First-principles data

At the r2SCAN with spin–orbit coupling level, conduction electrons in BaAuSeF (Cmme) shows an absolute Seebeck coefficient S(T = 900 K) at doping level N = 1e+18 cm⁻³ of -642 μV K⁻¹, an absolute Seebeck coefficient S(T = 900 K) at doping level N = 1e+19 cm⁻³ of -444 μV K⁻¹, an absolute Seebeck coefficient S(T = 900 K) at doping level N = 1e+20 cm⁻³ of -257 μV K⁻¹ and an absolute Seebeck coefficient S(T = 900 K) at doping level N = 1e+21 cm⁻³ of -112 μV K⁻¹.
At the GGA-PBEsol level, Ba2YK5S6 (C2/m) shows a lowest optical phonon frequency at Γ (imaginary shown as negative) of -50.69 cm^-1, an orientationally averaged electronic relative permittivity εr,∞ of 4.018 and an orientationally averaged refractive index in the long-wavelength limit of 2.005.
At the HISS level, TiCo (Pnma) shows a density of electronic states g(E) within roughly 0.2 eV on either side of the Fermi level of 0.606 states/eV per atom.
At the r2SCAN+D4 level, AgCuZnSiTe2Se2 (P1) shows an E_mix (ref. AgCuZnSiSe4 and AgCuZnSiTe4, both I-4) of 12.14 meV atom⁻¹.
According to HSE06+D3(BJ), Nb2S (P4/nmm) has a lowest optical phonon frequency at Γ (imaginary shown as negative) of 75.09 cm^-1.
According to HSE, Si7Se12S2 (I-4) has a ΔEf of -0.55 eV atom⁻¹.
According to r2SCAN+rVV10, SrSb2O6 (10-11) with a ZrGe (010) overlayer has a minimum interfacial distance of 1.85 Å and an interfacial dipole shift of -0.72 eV.
According to r2SCAN+rVV10, La3PtSe2 (Immm) has an unscreened free-electron (Drude) plasma energy of 2.75 eV, a smallest eigenvalue of the unscreened plasma frequency tensor of 2.24 eV, a lowest plasmon excitation energy of 11.38 eV, a solar absorptance αs (opaque) of 64 %, a visible light transmittance of a 10 nm film of 68 % and a width of the hyperbolic region of 0.00 eV.
According to r2SCAN shifted to the HSE06 gap, Ba2AlNbS6 (R-3m) has a n∞ of 3.11, a high-frequency dielectric constant of 9.70, a n(589 nm) of 4.23, a Δn (long-wavelength limit) of 0.225, a 589 nm birefringence of 0.068 and a direct absorption onset at α = 1 μm⁻¹ of 1.42 eV.
At the HSE level, a V(O) center in magnesium aluminium oxide spinel (remark: further charges may be stable) shows a (+/2+) thermodynamic transition level above the valence band edge of 3.45 eV, a (+/2+) thermodynamic transition level below the conduction band edge of 3.72 eV, a (0/+) thermodynamic transition level above the valence band edge of 4.08 eV and a donor ionization energy (0/+) of 3.10 eV.
According to r²SCAN, LaRhAl4Si2 (P4/mmm) has a La 5d projected DOS at the Fermi level (states/eV per La atom) of 0.37, a La 4f projected DOS at the Fermi level (states/eV per La atom) of 0.19, a Rh 4d projected DOS at the Fermi level (states/eV per Rh atom) of 0.079, an Al 3p projected DOS at the Fermi level (states/eV per Al atom) of 0.23 and a Si 3p projected DOS at the Fermi level (states/eV per Si atom) of 0.20.
According to HSE, an Au(Ti) center in tetragonal strontium titanium trioxide (I4/mcm) (1-in-8 replacement) (remark: doubtful) has a cell spin magnetic moment of 0.500 Bohr magnetons and a largest atomic spin magnetic moment of 0.233 Bohr magnetons.
At the r²SCAN level, Y3Mg3Ir2Pt (P-62m) shows a ρ × λ (worst axis) of 29.8 ×10⁻¹⁶ Ω m².
At the r²SCAN level, Cd3Cr9S16 (Cmc2_1) shows a net magnetization of 0.00 μ_B/atom.
According to TASK, Cu2ZnPbSe4 (I-42m) has a density of electronic states g(E) within roughly 0.2 eV on either side of the Fermi level of 0.282 states/eV per atom.
According to r²SCAN, SrPbCdO2Br2 (Cm) (temperature: 300 K) has a median group speed of heat-carrying modes in the direction of poorest heat conduction of 1.1 km s⁻¹ and a median phonon scattering time for heat-carrying modes in the direction of poorest heat conduction of 12 ps.
At the r²SCAN level, RhO2 on AlN(0001) shows an interfacial energy γ of -4.94 J m-2.
At the r2SCAN+rVV10 level, ordered SbTe0.5S2.5 (Cmcm) shows a mean Bader effective charge QB of Sb of 1.32 e, a mean Bader effective charge QB of Te of 1.24 e and a mean Bader effective charge QB of S of -0.78 e.
According to r2SCAN+rVV10, K4La6OsI14 (P4/mnc) has a distance to the convex hull of 8 meV atom⁻¹, a cohesive energy Ec of 3.89 eV atom⁻¹, a theoretical density of 4.55 g cm⁻³ and a formation energy with SOC of -1.554 eV atom⁻¹.
According to MACE-MPA-0+D3(BJ) (machine-learned potential), ordered Sr0.5Ca0.5O (P-3m1) (3/3 superlattice) has a GH of 68.58 GPa, an aggregate Young's modulus Y (VRH) of 167.5 GPa, a Poisson's ratio (Hill) of 0.221, a speed of sound (longitudinal, polycrystalline) of 6.665 km s⁻¹, a transverse elastic wave velocity in the polycrystal of 3.987 km s⁻¹ and a Debye temperature derived from elastic moduli of 528.4 K.
According to r2SCAN+rVV10, Ba11Ta6S26 (P1) has a modulus of rigidity (G) of 16.4 GPa, an elastic modulus of 43.5 GPa, a Poisson's coefficient ν of 0.32, a theoretical density of 5.04 g cm⁻³, an incompressibility K of 40.3 GPa and an A^U of 1.3.
According to GGA-PBEsol, a Co(Rh) center in Zr3Rh2PdAl3 (P31m) (1-in-6 replacement) has a density of electronic states g(E) within roughly 0.4 eV on either side of the Fermi level of 0.518 states/eV per atom.
At the r2SCAN+rVV10 with HSE06 band edges level, an Al(Zn) center in MgCdZn2Se4 (I-42m) (under the most favorable growth conditions for the defect) shows a ΔEf(q = +1) with the Fermi energy at the VBM of -1.56 eV and a ΔEf(q = 0) with the Fermi energy at the VBM of 0.84 eV.
At the r²SCAN level, Mg2WRh5B2 (P4/mbm) shows a Rh–B nearest-neighbor distance of 2.14 Å, a W–Rh nearest-neighbor distance of 2.64 Å and a Mg–B nearest-neighbor distance of 2.73 Å.
According to r²SCAN, BaLa2O2 (P3m1) has a V/N of 24.2 Å^3/atom.
According to r2SCAN with spin–orbit coupling, HgZn3S4 (Pmn21) has a S (undoped, 900 K) of -687 μV K⁻¹.
At the GW (G0W0 from r2SCAN) level, SrLa2O4 (Fd-3m) shows a calculated minimum vertical gap between the valence and conduction bands of 5.54 eV, a QP weight at the VBM of 0.76, a quasiparticle residue at the bottom of the conduction band of 0.84, a calculated E_gap with SO coupling of 5.51 eV and a calculated min. direct gap (incl. SOC) of 5.51 eV.
At the r2SCAN+rVV10 level, amorphous Si94La6 oxynitride with 35% N (remark: a learned potential made the glass) shows a density (d) of 2.803 g cm⁻³, a Young's modulus E of 117 GPa, a mean coordination of the cations of 4.15, a mean bond length ⟨d⟩ of 1.756 Å and an energy of formation of -2.22 eV atom⁻¹.
At the HSE level, NiV11O18 (P1) shows a net magnetization of 0.10 μ_B/atom.
At the r2SCAN+rVV10 level, InNb3O9 (P21) shows a B0 of 120 GPa.
According to PET-OMat-S (machine-learned potential), InAl2P2Sb (I-4m2) (P = 2 GPa) has an average κL at room temperature of 23.38 W/m·K, a κL perpendicular to c at room temperature of 26.96 W/m·K and a mean κ_lat of the monoisotopic crystal at room temperature of 23.61 W/m·K.
At the r²SCAN level, Sr5Zr3F22 (P2_12_12) shows a C44 of 55.2 GPa, a C55 of 32.9 GPa and a C66 of 35.2 GPa.